First-principles data

CoNi [Pnma]
functional: PBEsol+DMFT
Sommerfeld constant: 51.60 mJ/(mol K²)

Sc3ZrSn [P21/m]
functional: r²SCAN
formation energy relative to the convex hull: 55 meV per atom
cohesive energy (E_coh): 4.56 eV atom⁻¹
total DOS at the Fermi energy: 0.68 per eV per atom
Sommerfeld parameter γ from the bare DOS at E_F: 7.95 mJ/(mol K²)
volumetric mass density: 5.00 g/cc
DFT+SOC formation energy: -0.357 eV atom⁻¹